First-principles data

Within r2SCAN + SOC, conduction electrons in Na3SnSi3O9F in C2/m, no. 12 is found to have a Seebeck coefficient at 300 K (doping 1e+18 per cm³) of -411 μV/K, a Seebeck coefficient at 300 K (doping 1e+19 per cm³) of -219 μV/K and a Seebeck coefficient at 300 K (doping 1e+20 per cm³) of -72 μV/K.

Within r2SCAN, RbPt2S3 in R-3m, no. 166 (absolute temperature 600 K) is found to have a median free path (heat carriers) of 7.0 nm, a median speed (heat carriers) of 1.7 km/s and a median lifetime (heat carriers) of 4.4 ps.

RbNa2AlF6 in P21/c, no. 14 was studied in r2SCAN, where its mean Bader basin volume (Rb) equals 25.4 Å³, its mean Bader basin volume (Na) equals 8.5 Å³, its mean Bader basin volume (Al) equals 3.0 Å³ and its mean Bader basin volume (F) equals 15.5 Å³.

the (110) Mn5O8 surface in C2/m, no. 12 (terminated by O over O and Mn, from the bulk band edges) was studied in HSE06, where its surface electron affinity equals 4.50 eV.

F_O in Fr3Lu(PO4)2 in P-3m1, no. 164 (2d (1/3, 2/3, z) with z = 0.87) was studied in r2SCAN with HSE06 band edges, where its transition level above valence band (+1/-1) equals 4.17 eV and its transition level below conduction band (+1/-1) equals 1.91 eV.

Mg14ZnFeO16 in P4/mmm, no. 123 was studied in HSE06, where its calculated band gap equals 3.58 eV.

Within r2SCAN with HSE06 band edges, Va_N in Al3O3N in R-3m, no. 166 (remark: further charges may be stable) is found to have an emission width at 300 K (electron capture at charge +2) of 0.81 eV.

Within HSE06 + SOC, conduction electrons in Pb2HgO2Cl2 in C2/m, no. 12 is found to have a Seebeck coefficient at 300 K (doping 1e+18 per cm³) of -419 μV/K, a Seebeck coefficient at 300 K (doping 1e+19 per cm³) of -228 μV/K, a Seebeck coefficient at 300 K (doping 1e+20 per cm³) of -91 μV/K and a Seebeck coefficient at 300 K (doping 1e+21 per cm³) of -41 μV/K.

the (114) AcNbO4 surface in I41/a, no. 88 was studied in r2SCAN+rVV10, where its surface energy equals 1.11 J/m².

Within r2SCAN, ScAu4Zn3 in P4/mmm, no. 123 is found to have a states at the Fermi level of 0.33 per eV per atom.

P-type carriers in CdZnSn2As4 in I-4, no. 82 was studied in r2SCAN + SOC (remark: The undoped crystal's own electrons and holes change the coefficient by 10 μV/K or more up to 10¹⁸ per cm³ at 300 K, up to 10¹⁹ at 600 K and up to 10²⁰ at 900 K, and the second set's often at heavier doping and lower temperature too. Those values, of which some even have their sign reversed, hang on the gap, and on giving electrons and holes the same relaxation time. r2SCAN usually makes a gap too narrow. HSE06 gives these bands a gap of 0.45 eV), where its Seebeck coefficient at 300 K (doping 1e+18 per cm³) equals 166 μV/K, its Seebeck coefficient at 300 K (doping 1e+19 per cm³) equals 248 μV/K, its Seebeck coefficient at 300 K (doping 1e+20 per cm³) equals 104 μV/K and its Seebeck coefficient at 300 K (doping 1e+21 per cm³) equals 41 μV/K.

Within r2SCAN, Cs3OsF7 in P4/mbm, no. 127 is found to have a mean Bader charge (Cs) of 0.93 e, a mean Bader charge (Os) of 2.32 e and a mean Bader charge (F) of -0.73 e.

CoZrRuO6 in P-31c was studied in r2SCAN+U, where its largest atomic moment equals 1.44 μB, its magnetisation equals 0.00 T and its lead of parallel spins over the best other order equals -97 meV per magnetic atom.

NbVGe4 in C2/m, no. 12 was studied in r2SCAN, where its elastic constant (C46) equals -1.3 GPa.

copper germanium telluride (Cu2GeTe3) in Imm2, no. 44 was studied in r2SCAN + SOC (remark: The undoped crystal's own electrons and holes change the coefficient by 10 μV/K or more up to 10²¹ per cm³ at 300 K, up to 10²¹ at 600 K and up to 10²¹ at 900 K, and the second set's often at heavier doping and lower temperature too. Those values, of which some even have their sign reversed, hang on the overlap, and on giving electrons and holes the same relaxation time. r2SCAN can close a real gap), where its undoped Seebeck coefficient with scattering by density of states (300 K) equals -9 μV/K, its undoped Seebeck coefficient with scattering by density of states (600 K) equals -14 μV/K and its undoped Seebeck coefficient with scattering by density of states (900 K) equals -15 μV/K.

Within r2SCAN, AgCu2MnS4 in I-42m, no. 121 is found to have a formation energy of -0.41 eV per atom.